r2SCAN+rVV10 gives SrAcAgS₃ in Cmcm a computed band gap of 2.39 eV.

DFT-r2SCAN predicts that amorphous SiO2/HfO2 with an oxide layer of 75% Nb and 25% Ca (remark: a learned potential made the glass) has a shift in threshold voltage of -0.289 V, an added thickness of 3.05 angstrom and a formation energy E_f per cation (crystalline oxide reference) of -0.286 eV.

HSEsol predicts that Al₃₁Ge₂Sb₁₅As₁₆ in P1 has an atomic volume of 25.3 Å³/atom.

r2SCAN+U predicts that LiCaP (111) in Pnma has a γ_surf of 0.94 J/m^2.

r2SCAN+rVV10 predicts that the (001) surface plane of TeO₃ (tellurium trioxide) in C2/m (terminated by 3 O over 2 Te, from the bulk band edges) has a surface ionization potential of 9.50 eV.

DFT-r2SCAN gives Li₄ZnSe₃ in Cc a m_e* of 0.33 mₑ.

r2SCAN+rVV10 predicts that the (10-10) surface of cinnabar (HgS) in P3221 (ending in half a plane of S over Hg, from the bulk band edges) has a surface electron affinity χ of 4.45 eV.

DFT-r2SCAN predicts that Ca2MnTcN4 in Pmmn has an a-axis hole mass m_h,a of 0.83 mₑ, an effective hole mass along the crystallographic c axis of 3.6 mₑ and a hole effective mass along b of 8.7 mₑ.

DFT-HSE06 gives CaZrTeO₆ (0001) in P3̄1c (terminated by half a layer of Ca over 3 O, from the bulk band edges) a surface electron affinity χ of 2.13 eV.

DFT-r2SCAN predicts that the lithium–rhodium anti-site defect pair in Li₂RhF₆ (lithium hexafluororhodate(IV)) in P4₂/mnm (charge: 0) has an energy cost of swapping two nearby atoms of 3.66 eV.

HSE06 with spin–orbit coupling gives mobile holes (h⁺) in Cd₄SiS₆ in Cc a max. power factor/τ (T = 300 K) of 11 ×10¹⁰ W/(m K² s), a max. power factor/τ (T = 600 K) of 27 ×10¹⁰ W/(m K² s) and a max. power factor/τ (T = 900 K) of 37 ×10¹⁰ W/(m K² s).

DFT-r2SCAN predicts that CaCo2Ga in P63/mmc has a resistivity–mean free path product along the worst axis of 200 ×10⁻¹⁶ Ω m².

r2SCAN with HSE06 band edges predicts that a Li dopant on a Mg site in inverse spinel magnesium gallate in P4₁22 has a (0/-) thermodynamic transition level above the valence band edge of 1.53 eV and a (0/-) thermodynamic transition level below the conduction band edge of 3.23 eV.

MACE-MPA-0 (machine-learned potential) gives Mg₄Cd₂TeSe₅ in P1 an atomic volume of 29.2 Å³/atom.

DFT-r2SCAN predicts that Mg₃Zr₂Pt₂ in R3̄m has a N(E_F) of 0.50 per eV per atom.

HSE06 with spin–orbit coupling gives Al0.25Ga0.75As0.9375P0.0625/GaAs on GaAs(001) a conduction band offset (GaAs relative to Al₀.₂₅Ga₀.₇₅As₀.₉₃₇₅P₀.₀₆₂₅) of -0.199 eV, a valence band offset (Al₀.₂₅Ga₀.₇₅As₀.₉₃₇₅P₀.₀₆₂₅ relative to GaAs) of -0.168 eV, a computed band gap E_g of Al₀.₂₅Ga₀.₇₅As₀.₉₃₇₅P₀.₀₆₂₅ of 1.672 eV and a computed band gap E_g of GaAs of 1.304 eV.

DFT-HSE06 gives Sc in place of Al or Ga at the interface of AlN on GaN(0001) (2.85×10¹⁴ per cm²) a dopant energy at the interface relative to that in bulk GaN of -0.09 eV, a dopant energy at the interface relative to that in bulk AlN of 0.04 eV, an energy change on moving the impurity from the interior of GaN to the interior of AlN of -0.14 eV and a change in the band discontinuities ΔE_v and ΔE_c (AlN minus GaN) of -0.03 eV.

DFT-r2SCAN gives TbCrMo₅S₈ in P1 a heat of formation of -1.04 eV atom⁻¹.

r2SCAN+U gives β-manganese tetraborate (at 300 K) a Λ_median of heat-carrying phonons of 130 nm, a median speed of heat-carrying phonons of 5.2 km s⁻¹ and a κ-weighted median phonon relaxation time of 19 ps.

r2SCAN+SOC predicts that Ta₃Si in I4̄ has an electronic DOS in a window of about ±0.4 eV centered on the Fermi energy of 0.597 states/eV per atom.

r2SCAN+rVV10 gives BaMnS₂ in P4/nmm (remark: has imaginary modes) a largest imaginary phonon frequency of -18 cm⁻¹, a frequency of the highest phonon mode of 364 cm⁻¹ and a highest LO phonon frequency at Γ of 363 cm⁻¹.

PET-OMat-S (machine-learned potential) predicts that CoNi₅Si₃ in I4̄m2 has a K_0 of 178 GPa.

DFT-r2SCAN predicts that MgS (magnesium sulfide) in F4̄3m has a mean linear CTE at room temperature of 5.5 10⁻⁶/K, a mean CLTE, 300 K to 1000 K of 6.7 10⁻⁶/K, a full-QHA average linear expansion coefficient α at room temperature of 5.7 10⁻⁶/K, a mode-averaged Grüneisen parameter ⟨γ⟩ at room temperature of 0.61, a thermal pressure coefficient at room temperature of 0.98 MPa/K and a zero-point volume expansion of 0.61 % of volume. As measured, MgS (cubic, Fm-3m) has a linear thermal expansion coefficient of 14.6 10⁻⁶/K.

r2SCAN+U gives Mn₁₅SnO₂₄ in R3̄ an electric field gradient V_zz at Sn of 2.90 ×10²¹ V/m² and an asymmetry parameter of the electric field gradient at Sn of 0.00.